Simulation summary

compound & space group & theory & C_abs/V of a small sphere in water (400–700 nm) [μm²/μm³] & C_abs/V of a small sphere in water (700–1350 nm) [μm²/μm³] \\
\hline
CaPd2P & Pnma & r2SCAN & 15 & 6.7 \\
HfPdZn4 & P6/mmm & r2SCAN & 18 & 6.1 \\